DFT results

AlAuCu₂ [I4/mmm] | r2SCAN | DOS(E_F) (with SOC): 0.26 per eV per atom
TiSc₃N₄ [Cmmm] | r2SCAN | net spin moment: 0.00 Bohr magnetons per atom
Ba3Ir2H12 [P-3m1] | r2SCAN | low-frequency dielectric constant: 13.0
AlYB₄ [Cmmm] | r2SCAN | plasma energy: 4.26 eV | r.m.s. Fermi speed: 7.93 ×10⁵ m/s | resistivity–mean free path product (ρλ): 22.8 ×10⁻¹⁶ Ω m² | lowest plasma frequency ω_p: 3.05 eV | maximum Drude plasma frequency: 5.77 eV | best-axis ρλ: 13.1 ×10⁻¹⁶ Ω m²
C₁₂H₁₀N₄O₂ [C2/c] | r2SCAN+rVV10 | enthalpy of formation: -0.12 eV/atom
Zn₂Pt₈Ge [C2/m] | r2SCAN | d_NN(Pt–Ge): 2.50 angstrom | d_NN(Pt–Zn): 2.53 angstrom
amorphous cobalt-tungsten-boron (63 at.% Co, 10 at.% W and 27 at.% B) | r2SCAN (remark: a learned potential made the glass) | harmonic phonon specific heat at 100 K: 0.180 J/(g K) | harmonic phonon specific heat at 150 K: 0.256 J/(g K) | harmonic phonon specific heat at 200 K: 0.305 J/(g K) | harmonic phonon specific heat at 250 K: 0.337 J/(g K) | harmonic phonon specific heat at 300 K: 0.359 J/(g K) | harmonic phonon specific heat at 400 K: 0.384 J/(g K)
Pbcn BiVO₄(010) with a Pm3̄m LaCd(111) overlayer | r2SCAN+rVV10 | shortest nearest-neighbor distance across the interface: 2.28 angstrom | interface dipole Δ: -2.32 eV
calcium zinc oxysulfide (CaZnOS) [Pnma], at 300 K | r2SCAN | lattice thermal conductivity κ_L in the a direction: 7.4 W/(m·K) | κ_ph ∥ b: 8.8 W/(m·K) | κ_ph ∥ c: 6.1 W/(m·K)
NiSi2P3 [Imm2], +3% uniaxial strain along [100], other dimensions held | PBEsol | lowest Γ-point phonon frequency excluding acoustic modes (imaginary reported as negative): 131.8 cm⁻¹
Zn₃CuCa [Cmcm] | r2SCAN | CIELAB lightness: 93 | CIE a*: -2 | CIELAB b* (+ yellow, − blue): 3 | C* value in CIELAB color space: 4
MgAg₂GeTe₄ (001) surface [I4̄2m], terminated by half a plane of Ag over 2 Te, from the bulk band edges | HSE06 | surface electron affinity (EA): 4.28 eV